Formula, Space group, Functional, Result
P63/mmc Zr2InN(0001) on I4/mcm Ba3SiO5(110), -, r2SCAN+rVV10, smallest cross-interface atomic separation 2.10 Å; potential step due to the interface dipole 4.00 eV
yttrium aluminum monoclinic, P21/c, r²SCAN, average self-force constant of Y 224 N/m; average self-force constant of Al 482 N/m; average self-force constant of O 221 N/m
CsPaV2O8, P-3m1, r²SCAN, electric field gradient (EFG) Vzz at vanadium nuclei -2.43 ×10²¹ V/m²; η of the EFG at V 0.00; V NQCC (absolute value) 3.06 MHz; position of the highest-frequency peak in the vanadium NQR spectrum 0.656 MHz
ScAgGe, P-6m2, r²SCAN, hyperbolic bandwidth 0.00 eV; interband ε2 averaged over 800–2500 nm 24
Sr2Ni4Mg3Zn3, P6/mmm, LDA (VWN), electronic density of states near the Fermi level (within about 0.4 eV) 0.519 states/eV per atom
Sr2FeIr2, Immm, r²SCAN, N(EF) 0.47 per eV per atom
Ag2NbAsO6, P-1, GGA-PBEsol, "lowest zone-centre optic mode frequency (negative when imaginary) 33.09 cm^-1; orientationally averaged electronic relative permittivity εr,∞ 4.749; zero-frequency electronic refractive index (directional average) 2.179"
Rb4La3PuO8, R-3m, r²SCAN, valence-band separation Ev1 − Ev2 within the VBM spin channel 0.10 eV; depth of the opposite-spin valence-band top below the VBM 2.94 eV